According to HSE06, sulvanite Cu3NbTe4 has a theoretical minimum direct energy gap of 1.982 eV.
At the PBE level, TiVC (R3m) (remark: doubtful: it includes the strain energy of another functional's geometry) shows a ΔH_f of -0.55 eV per atom.
At the LDA level, Sc4AlGaN6 (P4/nmm) shows a theoretical minimum direct energy gap of 0.170 eV.
According to r2SCAN+U, AgCrF6 (P-1) has a net magnetic moment μ of 0.12 Bohr magnetons per atom.
At the r2SCAN, of the electrons alone, at long wavelengths level, Ba2BiScO6 (Fm-3m) shows an index of refraction of 2.154 and an optical birefringence of 0.000.
At the PET-OMAD-S (machine-learned potential) level, MgCdO2 (P4/mmm) shows a bulk modulus B_0 of 149 GPa.
According to PBEsol, Cs3NaF4 (Pm-3m) has a Debye temperature from elastic constants of 194.2 K.
In experiments on PbI2 (P-3m1), the electronic permittivity is 5.9 (along c, infrared reflectivity). At the r²SCAN level, PbI2 (P2_1/c) shows a high-frequency dielectric constant of 6.69.